Calculated properties

Formula  Space group  Functional  Remark  Result
Pt3B2  Imma  PBEsol  -  cell volume 248.8 Å³; number of formula units Z 4
NiVO4  P2/c  SevenNet-l3i5 (machine-learned potential)  -  cell volume (12 atoms) 122.1 Å³
Y2ThNi2  Immm  r2SCAN  -  cell volume 228.2 Å³; number of atoms in the cell 10
ordered CdTe0.5S0.5  P4/mmm  TPSS  -  cell volume (4 atoms) 98.49 Å³
YSc2InN4  P2/m  r2SCAN+rVV10  -  cell volume 99.98 Å³; number of atoms in the cell 8
IrCu2  C2/m  LDA  -  cell volume 145.8 Å³; number of atoms in the cell 12
In5Si2  P3m1  r2SCAN  -  cell volume 1950 Å³; number of formula units Z 11
Cs2LiInCl6  P-3m1  r2SCAN+D3(BJ)-ATM  -  cell volume (10 atoms) 283.1 Å³
MnRhSi  Pnma  r2SCAN  -  cell volume (Z = 4) 166.9 Å³
InGaTe  P3m1  r2SCAN+rVV10  -  cell volume 80.37 Å³; number of formula units Z 1
YRhPdZn  F-43m  r2SCAN  -  cell volume 271.5 Å³; number of formula units Z 4
CdTiTeO6  P-31c  r2SCAN  -  cell volume (Z = 2) 222.5 Å³
scandium chloride (ScCl3)  R-3  rev-vdW-DF2  -  cell volume (hexagonal axes, Z = 6) 615.4 Å³
HfTiIr2Ni4Ge4  I4mm  PBEsol  -  cell volume 328.7 Å³; number of formula units Z 2
nickel disilicide (NiSi2)  I4/mmm  GFN1-xTB (tight binding)  doubtful: it relaxed to a cell whose proportions differ from the given one's by over 8%  cell volume (6 atoms) 91.68 Å³; volume per atom 15.28 Å³
LiCaInF6  P-31c  PET-MAD-S 1.6 (machine-learned potential)  -  cell volume 238.3 Å³; number of formula units Z 2; volume per atom 13.24 Å³
AgCuPt  P3m1  PET-OMat-S (machine-learned potential)  -  cell volume 45.12 Å³; number of atoms in the cell 3
Heusler TiRu2Al  -  MS2  -  cell volume (16 atoms) 221.5 Å³; volume per atom 13.84 Å³
Ta2NbMoSe8  Imm2  PBE+D3(BJ)  -  cell volume (24 atoms) 501.7 Å³
YVNi4  F-43m  PET-OMat-S (machine-learned potential)  not the ground state  cell volume 331.8 Å³; number of atoms in the cell 24
ZnCd3Te4  R3m  optPBE-vdW  -  cell volume (hexagonal axes) 840.6 Å³; number of formula units Z 3; volume per atom 35.02 Å³
ZnPo  F-43m  r2SCAN  -  cell volume (Z = 4) 253.0 Å³; volume per atom 31.63 Å³
Zr5Ge3  P63/mcm  HSE06  -  cell volume 314.4 Å³; number of atoms in the cell 16
gadolinium fluoride (GdF3)  P63/mmc  r2SCAN  -  cell volume 96.66 Å³; number of atoms in the cell 8; volume per atom 12.08 Å³